Au8Li5Sn3 (Pm-3m, No. 221) by anisotropic Eliashberg theory in r²SCAN => anisotropic Eliashberg Tc (r2SCAN) 1.5 K
Ag2Pd (I4/mmm, No. 139) by anisotropic Eliashberg theory in r²SCAN => anisotropic Eliashberg Tc (r2SCAN) 0.0 K
cubic Laves phase CaPt2 by anisotropic Eliashberg theory in r²SCAN => anisotropic Eliashberg Tc (r2SCAN) 0.8 K
Sc3Zr2S4 (P-3m1) by anisotropic Eliashberg theory in r²SCAN => anisotropic Eliashberg Tc (r2SCAN) 5.4 K
LiMgRh8Y2 (P-4m2, No. 115) by anisotropic Eliashberg theory in r²SCAN => anisotropic Eliashberg Tc (r2SCAN) 8.1 K
Al2B4Li (Immm, No. 71) by anisotropic Eliashberg theory in r²SCAN => anisotropic Eliashberg Tc (r2SCAN) 0.0 K
AsHfPd (P-62m, No. 189) by anisotropic Eliashberg theory in r²SCAN => anisotropic Eliashberg Tc (r2SCAN) 4.9 K
KLaP4Ru4 (P4/mmm, No. 123) by anisotropic Eliashberg theory in r²SCAN => anisotropic Eliashberg Tc (r2SCAN) 0.0 K
Tc2TiZr (Fm-3m, No. 225) by anisotropic Eliashberg theory in r²SCAN => anisotropic Eliashberg Tc (r2SCAN) 1.0 K
Cu4S3Tl (P4/mmm, No. 123) by anisotropic Eliashberg theory in r²SCAN => anisotropic Eliashberg Tc (r2SCAN) 0.3 K
Zr2TcIr (Fm-3m) by anisotropic Eliashberg theory in r²SCAN => anisotropic Eliashberg Tc (r2SCAN) 0.0 K
ReZn (P-6m2, No. 187) by anisotropic Eliashberg theory in r²SCAN => anisotropic Eliashberg Tc (r2SCAN) 4.5 K
Zr2Ga (I4/mcm) by anisotropic Eliashberg theory in r²SCAN => anisotropic Eliashberg Tc (r2SCAN) 2.2 K; vs experimental value: superconducting temperature = 0.38 K (C16)
Nb6SbSn (Pm-3, No. 200) by anisotropic Eliashberg theory in r²SCAN => anisotropic Eliashberg Tc (r2SCAN) 19.7 K
InPb (R-3m) by anisotropic Eliashberg theory in r²SCAN => anisotropic Eliashberg Tc (r2SCAN) 6.2 K; vs experimental value: InPb (phase not stated): superconducting temperature = 6.65 K